First-principles data

compound & symmetry & theory & remark & result \\
\hline
Ag1 Cd2 Ga1 Se4 & Pm & r²SCAN+rVV10 & has imaginary modes; may be too low, without LO-TO splitting & frequency of the highest phonon mode 265 cm-1 \\
Ge1 Ti3 & I-4 & r2SCAN meta-GGA & - & frequency of the highest phonon mode 320 cm-1; average phonon wavenumber 201 cm-1; Debye temperature ΘD based on the mean phonon frequency ⟨ω⟩ 385 K; largest phonon band gap 7 cm-1; zero-point energy (ZPE) 37.4 meV/atom; specific heat at constant volume at 298 K 0.424 kJ/(kg K) \\
sodium strontium orthoborate (NaSrBO3) & P21/c & r2SCAN meta-GGA & - & frequency of the highest phonon mode 1365 cm-1; maximum ωLO(Γ) 1365 cm-1; average phonon wavenumber 434 cm-1; Debye temperature ΘD based on the mean phonon frequency ⟨ω⟩ 833 K; largest phonon band gap 302 cm-1; zero-point energy (ZPE) 80.8 meV/atom \\
AgHf2TeO8 & Cmmm & r2SCAN meta-GGA & - & frequency of the highest phonon mode 836 cm-1; average phonon wavenumber 357 cm-1; Debye temperature ΘD based on the mean phonon frequency ⟨ω⟩ 685 K; largest phonon band gap 0 cm-1; zero-point energy (ZPE) 66.4 meV/atom; specific heat at constant volume at 298 K 0.317 kJ/(kg K) \\
Ag2 Se3 Sn1 & Imm2 & r²SCAN+rVV10 & has imaginary modes; may be too low, without LO-TO splitting & frequency of the highest phonon mode 253 cm-1 \\
Co1 K1 O2 & P4/nmm & r²SCAN+U & - & frequency of the highest phonon mode 786 cm-1; maximum ωLO(Γ) 782 cm-1; average phonon wavenumber 296 cm-1; Debye temperature ΘD based on the mean phonon frequency ⟨ω⟩ 568 K; largest phonon band gap 140 cm-1; zero-point energy (ZPE) 55.1 meV/atom \\
Cr1 Nb2 O6 & C2/c & r²SCAN+U & - & frequency of the highest phonon mode 919 cm-1; maximum ωLO(Γ) 913 cm-1; average phonon wavenumber 372 cm-1; Debye temperature ΘD based on the mean phonon frequency ⟨ω⟩ 714 K; largest phonon band gap 0 cm-1; zero-point energy (ZPE) 69.2 meV/atom \\
vacancy-ordered double perovskite rubidium hexachlorotitanate(IV) & - & r²SCAN+rVV10 & - & frequency of the highest phonon mode 390 cm-1; maximum ωLO(Γ) 389 cm-1; average phonon wavenumber 153 cm-1; Debye temperature ΘD based on the mean phonon frequency ⟨ω⟩ 293 K; largest phonon band gap 56 cm-1; zero-point energy (ZPE) 28.4 meV/atom \\
B1 Br1 Eu2 N2 & R-3m & r2SCAN meta-GGA & may be too low, without LO-TO splitting & frequency of the highest phonon mode 1757 cm-1 \\
Mn1 P2 Rb2 S6 & P21/c & r²SCAN+rVV10 & - & frequency of the highest phonon mode 638 cm-1; maximum ωLO(Γ) 636 cm-1; average phonon wavenumber 224 cm-1; Debye temperature ΘD based on the mean phonon frequency ⟨ω⟩ 429 K; largest phonon band gap 101 cm-1; zero-point energy (ZPE) 41.6 meV/atom \\
Dy2OS2 & Pnma & r2SCAN meta-GGA & - & frequency of the highest phonon mode 539 cm-1; maximum ωLO(Γ) 539 cm-1; average phonon wavenumber 228 cm-1; Debye temperature ΘD based on the mean phonon frequency ⟨ω⟩ 437 K; largest phonon band gap 43 cm-1; zero-point energy (ZPE) 42.4 meV/atom \\
Al2 Mn1 S2 Se2 & C2 & r2SCAN meta-GGA & - & frequency of the highest phonon mode 464 cm-1; maximum ωLO(Γ) 464 cm-1; average phonon wavenumber 229 cm-1; Debye temperature ΘD based on the mean phonon frequency ⟨ω⟩ 439 K; largest phonon band gap 18 cm-1; zero-point energy (ZPE) 42.5 meV/atom \\
BaLa2RuO7 & P21/c & r2SCAN meta-GGA & may be too low, without LO-TO splitting & frequency of the highest phonon mode 698 cm-1 \\
Al1 Se1 Si1 & R-3m & r²SCAN+rVV10 & - & frequency of the highest phonon mode 504 cm-1; average phonon wavenumber 258 cm-1; Debye temperature ΘD based on the mean phonon frequency ⟨ω⟩ 494 K; largest phonon band gap 53 cm-1; zero-point energy (ZPE) 47.9 meV/atom; specific heat at constant volume at 298 K 0.479 kJ/(kg K) \\
Cu2CdSnSe3S & Cm & r2SCAN meta-GGA & may be too low, without LO-TO splitting & frequency of the highest phonon mode 314 cm-1 \\
Ba2 Ca1 Cu2 O6 Zn1 & P4/mmm & r2SCAN meta-GGA & - & frequency of the highest phonon mode 812 cm-1; maximum ωLO(Γ) 809 cm-1; average phonon wavenumber 265 cm-1; Debye temperature ΘD based on the mean phonon frequency ⟨ω⟩ 509 K; largest phonon band gap 88 cm-1; zero-point energy (ZPE) 49.4 meV/atom \\